PBEsol predicts that Ti2Zn3Ga in Pmm2 has a compression modulus of 122 GPa.
r2SCAN+rVV10 gives Rb4ScNp3Te8 in R-3m a volume per atom of 38 Å3/atom.
r²SCAN gives Ga5AgSc3 in P-62m, #189 an ωp of 3.1 eV, a root-mean-square Fermi velocity of 0.34 ×10⁶ m/s, a density of states at the Fermi level for both spins of 0.57 per eV per atom, a total e–ph coupling constant of 0.83, an electron-phonon coupling parameter for transport of 0.74 and an energy below which phonons contribute 50% of the transport coupling constant λtr of 15 meV.
PET-MAD-S 1.6 (machine-learned potential) predicts that ordered ZrSi0.5Ge0.5 in Pmc2_1, #26 (superlattice period 1 + 1) has a compression modulus of 122 GPa.